Simulation summary

- tetragonal Sr4P2O(101) covered by high-temperature BaGeO3(001): r2SCAN+rVV10 separation work 0.729 J m-2, minimum interfacial distance 2.45 Å, dipole potential step across the interface -0.662 eV